Computed values

Calculations on Zn2Ge3O8 [P4_332] with r2SCAN meta-GGA yield an electron–LO-phonon coupling constant α_e of 1.23, an electron-polaron binding energy E_b of 95 meV, an effective mass of the electron polaron of 0.37 m_e and an average energy of the polar longitudinal-optic modes of 76 meV. Calculations on strontium copper tellurate (Sr2CuTeO6) [I4/m] with r2SCAN meta-GGA yield an ab-plane effective electron mass of 5.5 m_e and an electron m* (∥ c) of 34 m_e. With DFT-LDA, we obtain for Si7Ge9 [P3m1] (+0.8% uniaxial strain along [0001]) a V/N of 20.9 Å³ per atom. With r2SCAN meta-GGA, we obtain for BaSrCu10 [Pmmm] an EFG tensor eigenvalue V_zz for Ba of 14.5 ×10²¹ V/m², an asymmetry parameter η of the Ba EFG tensor of 0.02, an absolute value of eQV_zz/h at the barium nucleus of 82.8 MHz, a highest Ba NQR frequency of 41.4 MHz, an EFG tensor eigenvalue V_zz for Sr of 7.59 ×10²¹ V/m² and an asymmetry parameter η of the Sr EFG tensor of 0.03.